Computed values

- Ca₂YCu₄Ge₄ in Immm, #71: r2SCAN perceptual lightness L* 70, color coordinate a* 3, CIELAB b* (+ yellow, − blue) 1, C* 3
- Mg₅Ag₄Bi in P4/mmm, #123: r2SCAN perceptual lightness L* 93, color coordinate a* -1, CIELAB b* (+ yellow, − blue) 1, C* 1
- YPt₂GaAl in I4̄m2, #119: r2SCAN perceptual lightness L* 84, color coordinate a* 1, CIELAB b* (+ yellow, − blue) 27, C* 27
- Ba₃Cu₁₁ in Immm, #71: r2SCAN perceptual lightness L* 80, color coordinate a* 0.00, CIELAB b* (+ yellow, − blue) 6, C* 6
- Rb₃Li₂GaF₉ in P3̄m1, #164: r2SCAN perceptual lightness L* 16, color coordinate a* -1, CIELAB b* (+ yellow, − blue) -5, C* 5
- ScPt5Ge in P4/mmm: r2SCAN perceptual lightness L* 83, color coordinate a* 0.00, CIELAB b* (+ yellow, − blue) -3, C* 3
- Ca₂Rh₄AgSb₃ in P4̄m2, #115: r2SCAN perceptual lightness L* 77, color coordinate a* 1, CIELAB b* (+ yellow, − blue) 5, C* 5
- ScMnGa in Imma, #74: r2SCAN perceptual lightness L* 75, color coordinate a* 4, CIELAB b* (+ yellow, − blue) 4, C* 5
- LiCu2Si in Fm-3m: r2SCAN perceptual lightness L* 56, color coordinate a* 40, CIELAB b* (+ yellow, − blue) -21, C* 45
- Y₃Pd₂₀P₆ in Fm3̄m, #225: r2SCAN perceptual lightness L* 73, color coordinate a* 3, CIELAB b* (+ yellow, − blue) 6, C* 7
- Pd₄AuGa in Cmmm, #65: r2SCAN perceptual lightness L* 81, color coordinate a* 2, CIELAB b* (+ yellow, − blue) 6, C* 6
- La₃Rh₂In₃ in C2/m, #12: r2SCAN perceptual lightness L* 78, color coordinate a* 0.00, CIELAB b* (+ yellow, − blue) 8, C* 8
- Mg₄IrZn in I4/mcm, #140: r2SCAN perceptual lightness L* 84, color coordinate a* 2, CIELAB b* (+ yellow, − blue) 9, C* 9
- Hg in Cmmm, #65: r2SCAN perceptual lightness L* 79, color coordinate a* -7, CIELAB b* (+ yellow, − blue) -8, C* 10
- Y₂Ir₂Zn₃ in C2/m, #12: r2SCAN perceptual lightness L* 78, color coordinate a* 2, CIELAB b* (+ yellow, − blue) 5, C* 6
- Ac₅TlAl₅ in P6̄m2, #187: r2SCAN perceptual lightness L* 82, color coordinate a* 0.00, CIELAB b* (+ yellow, − blue) 0.00, C* 1